DFT results

Formula, Symmetry, System, Functional, Remark, Result
Sn2MoO6, "P4_2/mnm, tetragonal", -, r²SCAN+U, has imaginary modes, frequency of the most unstable phonon mode -230 cm^-1; maximum phonon wavenumber 767 cm^-1
Y2Ni2Ga, "Cmmm, orthorhombic", -, r2SCAN, -, second-order elastic constant C44 39.4 GPa; second-order elastic constant C55 53.8 GPa; second-order elastic constant C66 55.1 GPa
Fe2Cl3F, "C2/m, monoclinic", -, r²SCAN+U+rVV10 shifted to the HSE06 gap, -, refractive index extrapolated to infinite wavelength 1.75; high-frequency dielectric constant 3.08; index of refraction n for 589 nm light 1.78; optical birefringence (λ → ∞) 0.046; birefringence Δn at 589 nm 0.053; Abbe value 35
ordered Ge0.75Si0.25, "R3m, rhombohedral", (0001) in-plane biaxial strain of +2%, Tersoff (force field), -, volume 22.6 Å³ per atom
BaCa2Al, "P4mm, tetragonal", -, r2SCAN, -, real dielectric function ε1(633 nm) -8.3; dielectric loss factor ε″ at 633 nm wavelength 7.3
RbAgHfF6, P-31c, -, r2SCAN, -, mean Bader charge on rubidium atoms 0.94 e; mean Bader charge on silver atoms 0.80 e; mean Bader charge on hafnium atoms 2.90 e; mean Bader charge on fluorine atoms -0.77 e
ordered CaZn2Al0.5Ga1.5, "C222, orthorhombic", -, r2SCAN, -, "density of states within about 0.2 eV of the Fermi energy 0.310 states/eV per atom; shear modulus (VRH average) 36.45 GPa; Young's modulus (Voigt–Reuss–Hill average) 92.32 GPa; Poisson's ratio νH in the Hill approximation 0.266; longitudinal acoustic velocity (polycrystalline average) 4.735 km s⁻¹; speed of sound (shear waves, polycrystal) 2.672 km s⁻¹"
Li7Sn2, "Cmmm, orthorhombic", p-type transport, r²SCAN with spin–orbit coupling, "The undoped crystal's own electrons and holes change the coefficient by 10 μV/K or more up to 10²⁰ per cm³ at 300 K, up to 10²¹ at 600 K and up to 10²¹ at 900 K, and the second set's often at heavier doping and lower temperature too. Those values, of which some even have their sign reversed, hang on the overlap, and on giving electrons and holes the same relaxation time. r2SCAN can close a real gap. HSE06 gives these bands no gap", 900 K Seebeck coefficient when doped to 1e+18 carriers per cubic centimeter -9 μV K⁻¹; 900 K Seebeck coefficient when doped to 1e+19 carriers per cubic centimeter -9 μV K⁻¹; 900 K Seebeck coefficient when doped to 1e+20 carriers per cubic centimeter -8 μV K⁻¹; 900 K Seebeck coefficient when doped to 1e+21 carriers per cubic centimeter 1 μV K⁻¹